DFT-PBE predicts that orthorhombic NbTa4Si2B in #46 has a cell volume (Z = 4) of 483.2 Å³.